Compound, Space group, System, Functional, Longest distance from Nb to its first shell of neighbours [Å], Mean transverse strain [%]
monoclinic PdNb2S4Se2, C2/m, -0.5% strain applied along the [010] axis, r2SCAN+D3(BJ), 2.619, 0.083